DFT results

In3CuP2S2 in P-4m2 was studied in GGA-PBEsol, where its cell volume V equals 184.3 Å³ and its number of atoms in the cell equals 8.
AuHf2 in I4/mmm was studied in GGA-PBEsol, where its cell volume V (6 atoms) equals 118.4 Å³ and its volume per atom equals 19.73 Å³.
In2Au in R-3m was studied in r²SCAN, where its cell volume V (hexagonal axes) equals 881.6 Å³ and its number of atoms in the cell equals 36.
Sr2LuAsO6 in Fm-3m was studied in BLYP, where its cell volume V (Z = 4) equals 538.3 Å³.
zinc selenide in P4_2/mnm was studied in GGA-PBEsol, where its cell volume V (8 atoms) equals 189.1 Å³ and its volume per atom equals 23.64 Å³.
Within r²SCAN, Sn3As2 in R-3m is found to have a cell volume V (hexagonal axes, 15 atoms) of 385.8 Å³.
Within PET-OMat-S (machine-learned potential), Hf2VMoGa2 in P-4m2 is found to have a cell volume V (6 atoms) of 103.2 Å³.
Au2Cs3I in Immm was studied in MACE-MPA-0+D3(BJ) (machine-learned potential), where its cell volume V equals 587.2 Å³, its number of atoms in the cell equals 12 and its volume per atom equals 48.93 Å³.
Os2LuGe2 in I4/mmm was studied in r²SCAN, where its cell volume V (Z = 2) equals 173.9 Å³.
Within r²SCAN, lithium aluminum disulfide in P4_32_12 is found to have a cell volume V (Z = 4) of 327.7 Å³.
NiRuMoNb in P-1 was studied in HSE, where its cell volume V equals 56.19 Å³ and its number of atoms in the cell equals 4.
AlAgSiSe4 in I-4 was studied in optB86b-vdW, where its cell volume V (14 atoms) equals 351.3 Å³.